| crystal | space group | method | excess of the least direct gap over the band gap by DD-r2SCANH [eV] |
|---|---|---|---|
| trigonal lithium zirconium nitride | P-3m1, #164 | DD-r2SCANH with spin-orbit coupling | 0.75 |
| ZnGeN2 | I-42d | DD-r2SCANH with spin-orbit coupling | 0.00 |
| MgAl2O4 | Cmcm | DD-r2SCANH | 0.00 |
| VOF3 | P21/c | DD-r2SCANH | 0.02 |